We ran optB86b-vdW on the Ti-Pd-Cd compound TiPd$_{2}$Cd (space group P4/mmm) and found that its conventional cell volume is 65.87 Å³ and its number of atoms in the cell is 4.

We ran hybrid DFT (HSE06) on stannite copper zinc silicon sulfide (space group I$\bar{4}$2m) and found that its conventional cell volume is 292.5 Å³ and its number of atoms in the cell is 16.

We ran PET-OMat-S (machine-learned potential) on Bi$_{3}$Te$_{2}$Se$_{2}$ (space group C2/m) and found that its unit cell volume (14 atoms) is 481.2 Å³ and its volume per atom is 34.37 Å³.

We ran hybrid DFT (HSE06) on BaSr3AsSbBr2 (space group Pm) and found that its unit-cell volume is 295.2 Å³, its number of formula units Z is 1 and its volume per atom is 36.90 Å³.

We ran vdW-DF-cx on CsRb$_{2}$BiO$_{4}$ (cesium rubidium bismuth oxide) (space group I$\bar{4}$2m) and found that its cell volume V (Z = 2) is 398.2 Å³.

When the Pd-Au-Zn compound PdAuZn$_{2}$ (space group P4/mmm) is calculated with DFT (r2SCAN), the unit cell volume (4 atoms) is 59.12 Å³ and the volume per atom is 14.78 Å³.

We ran DFT (r2SCAN) on silver(II) oxide (AgO) (space group P6$_{2}$22) and found that its conventional cell volume (6 atoms) is 77.76 Å³.

When Cs$_{4}$BiTaCl$_{12}$ (cesium bismuth tantalum chloride) (space group P$\bar{3}$m1) is calculated with MACE-MPA-0 (machine-learned potential), the cell volume (18 atoms) is 725.4 Å³.

We ran DFT (r2SCAN) on Ba$_{3}$Bi$_{2}$O$_{6}$ (barium bismuth oxide) (space group I4/mmm) and found that its unit-cell volume is 425.3 Å³ and its number of formula units Z is 2.

When BeCu$_{2}$SiS$_{4}$ (space group Ama2) is calculated with PET-OMAD-S (machine-learned potential), the unit-cell volume is 522.7 Å³ and the number of formula units Z is 4.

We ran PET-MAD-S 1.6 (machine-learned potential) on Sr3MoO6 (space group C2/m) and found that its cell volume (Z = 2) is 295.8 Å³.

When ZrTa$_{2}$AlC$_{4}$ (zirconium tantalum aluminum carbide) (space group P1) is calculated with MACE-MPA-0 (machine-learned potential), the unit-cell volume is 182.9 Å³ and the number of formula units Z is 2.